DFT results

crystal	symmetry	functional	result
orthorhombic ordered RbAuTe0.5Se0.5	Amm2	r2SCAN+rVV10	unit cell volume 408.6 Å³; number of atoms in the cell 12
orthorhombic Hf3BN2	Immm	DFT (r2SCAN)	unit cell volume (Z = 2) 147.1 Å³; volume per atom 12.26 Å³
trigonal CsRbHfF6	P3m1	vdW-DF-C09	unit cell volume 154.9 Å³; number of formula units Z 1
hexagonal tantalum carbide	P63/mmc	r2SCAN+rVV10	unit cell volume (Z = 4) 90.32 Å³